Cs2LiNp2S6 (space group C2/m)
functional: r2SCAN+rVV10
electron mass (at 4° from a): 2.2 m_e
electron mass (along b): 2.3 m_e
electron mass (at 4° from the normal to the ab plane): 11 m_e

Cl$_{6}$GeK$_{2}$Sn (space group R3)
functional: r2SCAN+rVV10
electron mass (in the ab plane): 0.86 m_e
electron mass (along c): 0.67 m_e

La$_{2}$SnO$_{5}$ (lanthanum tin oxide) (space group Pnma)
functional: DFT-r2SCAN
electron mass (along b): 0.39 m_e
electron mass (along c): 0.53 m_e
electron mass (along a): 0.62 m_e

CoOF3 (space group C2/m)
functional: r2SCAN+U+rVV10
electron mass (along b): 38 m_e

Li$_{2}$PS$_{4}$Tl (space group I-42m)
functional: DFT-r2SCAN
electron mass (in the ab plane): 0.77 m_e
electron mass (along c): 1.0 m_e

ZrTi2Pd4Sb4 (space group I-42m)
functional: DFT-r2SCAN
electron mass (in the ab plane): 2.9 m_e
electron mass (along c): 0.84 m_e

triclinic K$_{2}$Mo$_{4}$O$_{13}$
functional: DFT-r2SCAN
electron mass (at 16° from b): 7.9 m_e
electron mass (at 15° from [101]): 20 m_e

K2PbZn2Se4 (space group C2/m)
functional: r2SCAN+rVV10
electron mass (at 8° from a): 0.22 m_e
electron mass (along b): 0.56 m_e
electron mass (at 8° from the normal to the ab plane): 2.1 m_e

CeErTe$_{3}$ (cerium erbium telluride) (space group Cmcm)
functional: r2SCAN+rVV10
electron mass (along a): 0.34 m_e
electron mass (along c): 0.77 m_e
electron mass (along b): 0.89 m_e

CsKNbS$_{2}$Se (space group P-1)
functional: r2SCAN+rVV10
electron mass (at 7° from [1−1−1]): 0.94 m_e
electron mass (at 5° from a): 2.6 m_e
electron mass (at 12° from [01−1]): 4.0 m_e

Na$_{4}$HgSb$_{2}$ (sodium mercury antimonide) (space group R-3m)
functional: r2SCAN+rVV10
electron mass (in the ab plane): 0.64 m_e
electron mass (along c): 0.53 m_e

cesium tetrachloroaurate (CsAuCl$_{4}$) (space group C2/c)
functional: r2SCAN+rVV10
electron mass (at 2° from a): 1.1 m_e
electron mass (along b): 4.0 m_e
electron mass (at 2° from the normal to the ab plane): 19 m_e

Fr2Cd2O3 (space group C2/m)
functional: DFT-r2SCAN
electron mass (along b): 0.22 m_e
electron mass (at 16° from a): 0.23 m_e
electron mass (at 16° from the normal to the ab plane): 0.32 m_e

M'-holmium tantalate
functional: DFT-r2SCAN
electron mass (at 36° from c): 1.3 m_e
electron mass (at 36° from the normal to the bc plane): 2.5 m_e
electron mass (along b): 2.7 m_e

Li$_{3}$La$_{2}$NpS$_{6}$ (lithium lanthanum neptunium sulfide) (space group C2/m)
functional: DFT-r2SCAN
electron mass (at 5° from the normal to the bc plane): 0.60 m_e
electron mass (across that direction): 0.58 m_e

Fe$_{2}$As$_{2}$O$_{7}$·2H$_{2}$O (space group P2$_{1}$/c)
functional: r2SCAN+U
electron mass (along a): 0.45 m_e
electron mass (normal to the ab plane): 0.48 m_e
electron mass (along b): 0.49 m_e